- AgAlBe₂Te₄ (001) surface (I-42m): r2SCAN meta-GGA E_surf 0.45 J m-2
- cinnabar-type HgSe (P3221), (10-12) surface: r2SCAN meta-GGA E_surf 0.19 J m-2